Calculated properties

cubic AuCaSb (space group F-43m) was studied in DFT (PBEsol), where its volume of the conventional unit cell equals 301.3 Å³ and its number of formula units Z equals 4.
BaPbCoGe2 (space group I4mm) was studied in DFT (PBEsol), where its volume of the conventional unit cell (10 atoms) equals 218.1 Å³.
tetragonal LiCuHgBr4 (space group I-4) was studied in DFT (r2SCAN), where its volume of the conventional unit cell (14 atoms) equals 395.6 Å³ and its volume per atom equals 28.26 Å³.
monoclinic Sr3Zn4Si2 (space group C2/m) was studied in SevenNet-0 (machine-learned potential), where its volume of the conventional unit cell (Z = 2) equals 449.6 Å³ and its volume per atom equals 24.98 Å³.
Within DFT (r2SCAN), orthorhombic BaSc2O4 (space group Pnma) is found to have a volume of the conventional unit cell (28 atoms) of 374.4 Å³.
Within Stillinger-Weber (force field), trigonal Zn4S3Se (space group P3m1) is found to have a volume of the conventional unit cell of 164.8 Å³ and a number of formula units Z of 1.
Within optB88-vdW, orthorhombic BaPtGaPbGe (space group Aem2) is found to have a volume of the conventional unit cell (Z = 4) of 509.1 Å³ and a volume per atom of 25.46 Å³.
tetragonal Al2Se2Te (space group I41md) was studied in DFT (r2SCAN), where its volume of the conventional unit cell (Z = 4) equals 577.9 Å³.
Within DFT-LDA, cubic NaCdBi (space group F-43m) is found to have a volume of the conventional unit cell (Z = 4) of 333.6 Å³.
monoclinic NaOH (space group P21/m) was studied in r2SCAN+rVV10, where its volume of the conventional unit cell (Z = 2) equals 58.20 Å³ and its volume per atom equals 9.700 Å³.
Within DFT (r2SCAN), orthorhombic CsLaCdTe3 (space group Cmcm) is found to have a volume of the conventional unit cell (Z = 4) of 984.2 Å³ and a volume per atom of 41.01 Å³.
NaCl-type CsI was studied in r2SCAN+rVV10, where its volume of the conventional unit cell equals 451.9 Å³ and its number of formula units Z equals 4.
Zr2Al4C5 (space group R-3m) was studied in DFT (r2SCAN), where its volume of the conventional unit cell (hexagonal axes) equals 397.0 Å³, its number of atoms in the cell equals 33 and its volume per atom equals 12.03 Å³.
Within DFT (PBE), orthorhombic NbOsSi (space group Ima2) is found to have a volume of the conventional unit cell (36 atoms) of 539.6 Å³.
monoclinic Ba3Zn2Bi4 (space group C2/m) was studied in r2SCAN+rVV10, where its volume of the conventional unit cell (Z = 2) equals 608.6 Å³ and its volume per atom equals 33.81 Å³.
orthorhombic LaLuCu2O6 (space group Pmn21) was studied in r2SCAN+U, where its volume of the conventional unit cell equals 239.0 Å³ and its number of formula units Z equals 2.
Within DFT (r2SCAN), tetragonal PmYNb2O8 (space group I-4) is found to have a volume of the conventional unit cell of 307.7 Å³, a number of formula units Z of 2 and a volume per atom of 12.82 Å³.
Mn2CoGa (space group F-43m) was studied in DFT (r2SCAN) (remark: doubtful: the run may have ended in a false, metastable or unconverged electronic or spin state), where its volume of the conventional unit cell (Z = 4) equals 205.0 Å³.
Within r2SCAN+rVV10, tetragonal TaZrSi (space group I4/mmm) is found to have a volume of the conventional unit cell of 209.5 Å³, a number of formula units Z of 4 and a volume per atom of 17.46 Å³.
Within LAK, rock-salt VH (space group Fm-3m) is found to have a volume of the conventional unit cell (Z = 4) of 62.21 Å³.
hexagonal Ta4AlC3 (space group P63/mmc) was studied in vdW-DF3-opt2, where its volume of the conventional unit cell equals 203.2 Å³, its number of atoms in the cell equals 16 and its volume per atom equals 12.70 Å³.
Within SevenNet-0 (machine-learned potential), tetragonal La2O2Te (space group I4/mmm) is found to have a volume of the conventional unit cell (Z = 2) of 226.4 Å³.
CuPdSi2O6 (space group Pmma) was studied in r2SCAN+U+rVV10, where its volume of the conventional unit cell (Z = 2) equals 234.6 Å³ and its volume per atom equals 11.73 Å³.
Mg2InTaO6 (space group R3) was studied in DFT (r2SCAN), where its volume of the conventional unit cell (hexagonal axes) equals 336.0 Å³, its number of formula units Z equals 3 and its volume per atom equals 11.20 Å³.